Computed values

r2SCAN+rVV10 gives antiperovskite Sr3GeO in Pnma (300 K) a median free path (heat carriers) of 6.5 nm, a median speed (heat carriers) of 2.0 km/s and a median lifetime (heat carriers) of 4.1 ps.
r2SCAN+rVV10 predicts that AuSbSe in Cm (300 K) has a median free path (heat carriers) of 28 nm, a median speed (heat carriers) of 1.5 km/s and a median lifetime (heat carriers) of 18 ps.
r2SCAN+rVV10 predicts that In2Sr3As4 in C2/c (600 K) has a median free path (heat carriers) of 10 nm, a median speed (heat carriers) of 2.2 km/s and a median lifetime (heat carriers) of 4.1 ps.
r2SCAN+U predicts that Ni2Ba2ClF7 in P2_1/m (300 K) has a median free path (heat carriers) of 15 nm, a median speed (heat carriers) of 2.2 km/s and a median lifetime (heat carriers) of 6.2 ps.
DFT (r2SCAN) predicts that SrP2O6 (strontium metaphosphate) in P2_1/c (600 K) has a median free path (heat carriers) of 1.6 nm, a median speed (heat carriers) of 2.2 km/s and a median lifetime (heat carriers) of 0.86 ps.
DFT (r2SCAN) predicts that SrGeRuO5 in C2/c (300 K) has a median free path (heat carriers) of 25 nm, a median speed (heat carriers) of 2.9 km/s and a median lifetime (heat carriers) of 6.8 ps.
DFT (r2SCAN) gives Li3BP2O8 in P-1 (600 K) a median free path (heat carriers) of 5.7 nm, a median speed (heat carriers) of 3.5 km/s and a median lifetime (heat carriers) of 1.6 ps.
DFT (r2SCAN) predicts that MgZnO2 in Pna21 (at 600 K) has a median free path (heat carriers) of 64 nm, a median speed (heat carriers) of 3.2 km/s and a median lifetime (heat carriers) of 16 ps.
r2SCAN+rVV10 gives GaInAg2Te4 in I-4 (300 K) a median free path (heat carriers) of 70 nm, a median speed (heat carriers) of 1.5 km/s and a median lifetime (heat carriers) of 52 ps.
DFT (r2SCAN) gives KSrBe2(BO3)2F in P63/m (at 300 K) a median free path (heat carriers) of 2.8 nm, a median speed (heat carriers) of 2.9 km/s and a median lifetime (heat carriers) of 1.1 ps.
DFT (r2SCAN) gives rock-salt lutetium nitride (300 K) a median free path (heat carriers) of 48 nm, a median speed (heat carriers) of 2.7 km/s and a median lifetime (heat carriers) of 19 ps.
r2SCAN+U gives MnZrAs2O8 in I-4m2 (300 K) a median free path (heat carriers) of 25 nm, a median speed (heat carriers) of 3.3 km/s and a median lifetime (heat carriers) of 6.4 ps.
DFT (r2SCAN) predicts that NaZnHP2O7 in P-1 (at 300 K) has a median free path (heat carriers) of 11 nm, a median speed (heat carriers) of 2.9 km/s and a median lifetime (heat carriers) of 3.5 ps.
DFT (r2SCAN) predicts that Ga2Cu2TeSe3 in C2 (300 K) has a median free path (heat carriers) of 170 nm, a median speed (heat carriers) of 2.4 km/s and a median lifetime (heat carriers) of 66 ps.
r2SCAN+rVV10 gives In2ZnTe2Se2 in P1 (600 K) a median free path (heat carriers) of 38 nm, a median speed (heat carriers) of 1.7 km/s and a median lifetime (heat carriers) of 19 ps.
DFT (r2SCAN) predicts that MgRu2O6 in P321 (at 300 K) has a median free path (heat carriers) of 110 nm, a median speed (heat carriers) of 4.3 km/s and a median lifetime (heat carriers) of 24 ps.
DFT (r2SCAN) gives La3YV4O16 in C222 (at 300 K) a median free path (heat carriers) of 29 nm, a median speed (heat carriers) of 3.4 km/s and a median lifetime (heat carriers) of 7.7 ps.
r2SCAN+rVV10 predicts that SiNF in Pmn2_1 (600 K) has a median free path (heat carriers) of 8.4 nm, a median speed (heat carriers) of 5.3 km/s and a median lifetime (heat carriers) of 1.5 ps.
r2SCAN+rVV10 predicts that IrSb3S6 in P2_1/m (300 K) has a median free path (heat carriers) of 15 nm, a median speed (heat carriers) of 1.7 km/s and a median lifetime (heat carriers) of 7.3 ps.
r2SCAN+rVV10 predicts that Ga2Te5 in Cmc21 (at 600 K) has a median free path (heat carriers) of 12 nm, a median speed (heat carriers) of 1.3 km/s and a median lifetime (heat carriers) of 9.1 ps.
r2SCAN+rVV10 gives Mg2Ga2Se5 in P-3m1 (at 600 K) a median free path (heat carriers) of 14 nm, a median speed (heat carriers) of 2.1 km/s and a median lifetime (heat carriers) of 7.0 ps.
r2SCAN+U predicts that CrAlSbO6 in P4_2nm (300 K) has a median free path (heat carriers) of 62 nm, a median speed (heat carriers) of 4.2 km/s and a median lifetime (heat carriers) of 12 ps.
DFT (r2SCAN) predicts that CdGeAsP in Cc (at 600 K) has a median free path (heat carriers) of 110 nm, a median speed (heat carriers) of 2.4 km/s and a median lifetime (heat carriers) of 41 ps.
DFT (r2SCAN) gives Sr4N2S in Cmcm (at 300 K) a median free path (heat carriers) of 9.6 nm, a median speed (heat carriers) of 2.3 km/s and a median lifetime (heat carriers) of 4.2 ps.